The (0 0 1) face of orthorhombic PuBaO3 (outermost layer 2 O, subsurface O, from the bulk band edges) was studied in HSE06, where its surface electron affinity equals 2.49 eV. Within r2SCAN, the (0 0 1) face of Mg2SiO4 [Fddd] (8.1 Å thick film) is found to have a surface electron affinity of 3.11 eV. The (10-10) surface of Ba3Cr2WO9 [P63/mmc] (ending in 2 O over Ba2Cr2O2, from the bulk band edges) was studied in HSE06, where its surface electron affinity equals 1.94 eV. Within r2SCAN, the (0 1 0) face of olivine-type ScLiSiO4 (outermost layer half a layer of Li, subsurface O, from the bulk band edges) is found to have a surface electron affinity of 1.93 eV. The (1 1 0) face of WY3O7 [C222_1] (outermost layer half a layer of O, subsurface 3 O, from the bulk band edges) was studied in r²SCAN+U, where its surface electron affinity equals 3.31 eV. Within HSE06, the (10-10) face of Ca2NI [P6_3/mmc] (outermost layer I (out of Ca2I), subsurface 2 Ca (out of Ca2I) and 2 N, from the bulk band edges) is found to have a surface electron affinity of 2.53 eV. The (1 0 0) face of Cr2P5O16 [P2/c] (outermost layer half a layer of O, subsurface half a layer of O and O, from the bulk band edges) was studied in r2SCAN, where its surface electron affinity equals 7.92 eV. The (1 0 0) face of Ba2HgSbBi [Cmc2_1] (9.8 Å thick film) was studied in LDA, where its surface electron affinity equals 3.18 eV. The (3 1 1) face of Mo4GaTe4Se4 [F-43m] (outermost layer Mo, subsurface 2 Se and Mo, from the bulk band edges) was studied in r2SCAN, where its surface electron affinity equals 3.92 eV. The (1 1 0) face of Ni2MgO4 [I4_1/a] (outermost layer half a layer of Mg, subsurface O, from the bulk band edges) was studied in r2SCAN, where its surface electron affinity equals 4.89 eV. Within r2SCAN, the (0 1 1) face of Cd3B2O6 [Pnnm] (outermost layer O, subsurface CdO, from the bulk band edges) is found to have a surface electron affinity of 3.68 eV. A sheet of SnGeSSe [P2_1/m] (number of layers: 1) was studied in LDA, where its surface electron affinity equals 3.93 eV. Within HSE06, the (0 0 1) face of As2SO6 [P2_12_12] (outermost layer 2 O, subsurface As2S, from the bulk band edges) is found to have a surface electron affinity of 2.07 eV. The (201) surface of C12H22CaO14 [C2] (ending in H (out of HO) over O, HO (out of H3O), H2C2, 2 H (out of H3O), HC2, O (out of HO) and O, from the bulk band edges) was studied in r²SCAN+rVV10, where its surface electron affinity equals 2.34 eV. The (311) surface of ErPtSb [F-43m] (ending in half a plane of Er over Pt, from the bulk band edges) was studied in r2SCAN (remark: 4f levels left out), where its surface electron affinity equals 3.24 eV. The (0 1 1) face of GaBa3S4Br [Pnma] (outermost layer Br, subsurface Ba, from the bulk band edges) was studied in r²SCAN+rVV10, where its surface electron affinity equals 1.14 eV. Within r²SCAN+rVV10, the (0 1 0) face of SnP2O3Cl8 [P-1] (outermost layer Cl, subsurface Cl, Cl and Cl, from the bulk band edges) is found to have a surface electron affinity of 3.85 eV. The (1 0 -1) face of NbBa2Li3N4 [C2/c] (outermost layer Ba, subsurface N, from the bulk band edges) was studied in HSE06, where its surface electron affinity equals -1.10 eV. Within r2SCAN, the (001) surface of Zr(SO4)2 [Pnma] (ending in half a plane of O over O, SO2, O, Zr, S, O, 2 O, 2 O, O, S, Zr, O, SO2, O and 2 O, from the bulk band edges) is found to have a surface electron affinity of 4.45 eV. Within r²SCAN+D3(BJ), the (0 1 0) face of alpha-HGaO2 [Pnma] (7.4 Å thick film) is found to have a surface electron affinity of 3.70 eV. The (40-1) surface of Pr2Ta2O7Cl2 [C2/m] (ending in Cl over O, from the bulk band edges) was studied in HSE06 (remark: 4f levels left out), where its surface electron affinity equals 3.42 eV. Within HSE06, the (0001) face of AgF [P6_3/mmc] (outermost layer half a layer of F, subsurface Ag, from the bulk band edges) is found to have a surface electron affinity of 6.68 eV. Within r2SCAN, the (001) surface of ZnAs2 [P21/c] (ending in ZnAs over ZnAs and 2 As, from the bulk band edges) is found to have a surface electron affinity of 4.10 eV. The (0 0 1) face of C7H7KO6S [P-1] (outermost layer 2 O, subsurface K, from the bulk band edges) was studied in HSE06, where its surface electron affinity equals 2.49 eV. The (11-20) surface of InAl3As2Sb2 [P3m1] (6.4 Å film) was studied in HSE03, where its surface electron affinity equals 4.31 eV. The (1 0 0) face of Ba7FeB6O18 [P-1] (outermost layer B, subsurface O, from the bulk band edges) was studied in r2SCAN, where its surface electron affinity equals 4.67 eV. The (1 0 0) face of Ag2TeI4 [I4/m] (12.0 Å thick film) was studied in r2SCAN, where its surface electron affinity equals 5.13 eV. The (0 1 0) face of InSc2N3 [Pmmn] (9.1 Å thick film) was studied in LDA, where its surface electron affinity equals 3.34 eV. Within r²SCAN+rVV10, the (0 0 1) face of AsSe2 [C2/m] (outermost layer Se, subsurface AsSe, from the bulk band edges) is found to have a surface electron affinity of 4.19 eV. A sheet of InGeTe3 [P-31m] (4 ML) was studied in r²SCAN+D3(BJ), where its surface electron affinity equals 4.58 eV. The (0 0 1) face of Ba3CO3Cl4 [Pnma] (outermost layer Cl, subsurface Ba, from the bulk band edges) was studied in r2SCAN, where its surface electron affinity equals 0.50 eV. Within vdW-DF2, the (10-10) surface of BaO [P63/mmc] (15.6 Å film) is found to have a surface electron affinity of 2.01 eV. As measured, BaO (Fm-3m) has a surface electron affinity of 1 eV.